First-principles data

Formula	Space group	Functional	Result
ordered Rh2As0.5P0.5	P4/mmm, no. 123	DFT (r2SCAN)	energy above the convex hull 11 meV atom⁻¹; cohesive energy (E_coh) 5.34 eV/atom; N(E_F) 0.32 per eV per atom; unrenormalized Sommerfeld coefficient γ_0 2.22 mJ/(mol K²); density 9.78 g/cm3
La6Sb5As	C2/m, no. 12	r2SCAN+rVV10	energy above the convex hull 13 meV atom⁻¹; cohesive energy (E_coh) 5.09 eV/atom; N(E_F) 0.07 per eV per atom; unrenormalized Sommerfeld coefficient γ_0 1.9 mJ/(mol K²); density 6.19 g/cm3; formation energy with SOC -1.565 eV/atom
SrCa3Pt	Cm	DFT (r2SCAN)	energy above the convex hull 41 meV atom⁻¹; cohesive energy (E_coh) 3.22 eV/atom; N(E_F) 0.54 per eV per atom; unrenormalized Sommerfeld coefficient γ_0 6.40 mJ/(mol K²); density 3.80 g/cm3; formation energy with SOC -0.459 eV/atom
Cu2SbSe4	P-42m	DFT (r2SCAN)	energy above the convex hull 65 meV atom⁻¹; cohesive energy (E_coh) 3.07 eV/atom; N(E_F) 0.84 per eV per atom; unrenormalized Sommerfeld coefficient γ_0 13.86 mJ/(mol K²); density 5.54 g/cm3; formation energy with SOC -0.153 eV/atom
MgZr7	Fm-3m	DFT (r2SCAN)	energy above the convex hull 101 meV atom⁻¹; cohesive energy (E_coh) 5.10 eV/atom; N(E_F) 1.58 per eV per atom; unrenormalized Sommerfeld coefficient γ_0 29.84 mJ/(mol K²); density 5.97 g/cm3
Sc2AgAu3	P4mm, no. 99	DFT (r2SCAN)	energy above the convex hull 0.0 meV atom⁻¹; cohesive energy (E_coh) 4.28 eV/atom; N(E_F) 0.32 per eV per atom; unrenormalized Sommerfeld coefficient γ_0 4.56 mJ/(mol K²); density 11.89 g/cm3; formation energy with SOC -0.767 eV/atom
Tl2PaWO6	Fm-3m, no. 225	DFT (r2SCAN)	energy above the convex hull 104 meV atom⁻¹; cohesive energy (E_coh) 5.90 eV/atom; N(E_F) 0.39 per eV per atom; unrenormalized Sommerfeld coefficient γ_0 9.2 mJ/(mol K²); density 10.4 g/cm3; formation energy with SOC -2.314 eV/atom
Pt2ZrAl	Pnma	DFT (r2SCAN)	energy above the convex hull 102 meV atom⁻¹; cohesive energy (E_coh) 6.30 eV/atom; N(E_F) 0.32 per eV per atom; unrenormalized Sommerfeld coefficient γ_0 3.04 mJ/(mol K²); density 12.57 g/cm3; formation energy with SOC -1.120 eV/atom
Y2AgSb4	P-4m2, no. 115	r2SCAN+rVV10	energy above the convex hull 79 meV atom⁻¹; cohesive energy (E_coh) 4.03 eV/atom; N(E_F) 0.40 per eV per atom; unrenormalized Sommerfeld coefficient γ_0 6.58 mJ/(mol K²); density 6.97 g/cm3; formation energy with SOC -0.738 eV/atom
full-Heusler Co2FeSi	-	DFT (r2SCAN)	energy above the convex hull 0.0 meV atom⁻¹; cohesive energy (E_coh) 5.11 eV/atom; N(E_F) 0.17 per eV per atom; unrenormalized Sommerfeld coefficient γ_0 1.56 mJ/(mol K²); density 7.63 g/cm3
Rh3Bi2S2	R-3m	DFT (r2SCAN)	energy above the convex hull 56 meV atom⁻¹; cohesive energy (E_coh) 4.21 eV/atom; N(E_F) 0.47 per eV per atom; unrenormalized Sommerfeld coefficient γ_0 7.70 mJ/(mol K²); density 9.72 g/cm3; formation energy with SOC -0.325 eV/atom
Hf4AlGeC2	P-6m2, no. 187	DFT (r2SCAN)	energy above the convex hull 55 meV atom⁻¹; cohesive energy (E_coh) 6.85 eV/atom; N(E_F) 0.35 per eV per atom; unrenormalized Sommerfeld coefficient γ_0 6.56 mJ/(mol K²); density 10.75 g/cm3; formation energy with SOC -0.831 eV/atom
Sr2CuCoN2	Pmmm, no. 47	DFT (r2SCAN)	energy above the convex hull 24 meV atom⁻¹; cohesive energy (E_coh) 4.18 eV/atom; N(E_F) 0.04 per eV per atom; unrenormalized Sommerfeld coefficient γ_0 0.60 mJ/(mol K²); density 5.27 g/cm3
Mg2Ag5Zn	Pbam, no. 55	DFT (r2SCAN)	energy above the convex hull 11 meV atom⁻¹; cohesive energy (E_coh) 2.53 eV/atom; N(E_F) 0.26 per eV per atom; unrenormalized Sommerfeld coefficient γ_0 4.96 mJ/(mol K²); density 7.94 g/cm3
Hf3CoPd2Zn3	P-62m	DFT (r2SCAN)	energy above the convex hull 77 meV atom⁻¹; cohesive energy (E_coh) 4.47 eV/atom; N(E_F) 0.30 per eV per atom; unrenormalized Sommerfeld coefficient γ_0 6.39 mJ/(mol K²); density 11.34 g/cm3; formation energy with SOC -0.423 eV/atom
Ca4ScIn5	P4/mmm	DFT (r2SCAN)	energy above the convex hull 20 meV atom⁻¹; cohesive energy (E_coh) 3.00 eV/atom; N(E_F) 0.44 per eV per atom; unrenormalized Sommerfeld coefficient γ_0 10.4 mJ/(mol K²); density 4.80 g/cm3